DFT results

Heusler Ni2ZnGe, (110) facet, slab: large by RPBE => DFT (RPBE) adsorption energy for H* -0.25 eV, adsorption energy of CH3 calculated with the RPBE functional 1.26 eV, ΔE(*H) − ΔE(*CH3) (GGA-RPBE) -1.50 eV
B2 YMg, (100) facet by RPBE => DFT (RPBE) adsorption energy for H* -0.647 eV, adsorption energy of CO calculated with the RPBE functional -3.14 eV, ΔE(*H) − ΔE(*CO) (GGA-RPBE) 2.49 eV
nickel copper oxide (Ni3CuO) [#221], (310) facet by RPBE => DFT (RPBE) adsorption energy for H* -0.63 eV, DFT (RPBE) adsorption energy for S* -2.24 eV, hydrogen adsorption energy minus sulfur adsorption energy calculated with the RPBE functional 1.61 eV